Simulation summary

| formula | symmetry | method | result |
|---|---|---|---|
| YTh₂B₆C₃ | #191 | r2SCAN meta-GGA | convex hull distance ΔE_hull 0.0 meV/atom; cohesion energy 6.96 eV per atom; DOS at the Fermi level 0.23 per eV per atom; unrenormalized Sommerfeld coefficient γ0 6.5 mJ/(mol K²); density 7.60 g/cm^3; E_form (SOC) -0.624 eV per atom |
| La₄ScSb₅ | #139 | r2SCAN+rVV10 | convex hull distance ΔE_hull 62 meV/atom; cohesion energy 4.89 eV per atom; DOS at the Fermi level 0.10 per eV per atom; unrenormalized Sommerfeld coefficient γ0 2.4 mJ/(mol K²); density 6.06 g/cm^3; E_form (SOC) -1.386 eV per atom |
| Ca2LaNi9 | R-3m | r2SCAN meta-GGA | convex hull distance ΔE_hull 0.0 meV/atom; cohesion energy 4.34 eV per atom; DOS at the Fermi level 0.62 per eV per atom; unrenormalized Sommerfeld coefficient γ0 17.4 mJ/(mol K²); density 7.14 g/cm^3 |
| Pt₂AuAl | #123 | r2SCAN meta-GGA | convex hull distance ΔE_hull 101 meV/atom; cohesion energy 5.17 eV per atom; DOS at the Fermi level 0.13 per eV per atom; unrenormalized Sommerfeld coefficient γ0 1.20 mJ/(mol K²); density 16.69 g/cm^3; E_form (SOC) -0.566 eV per atom |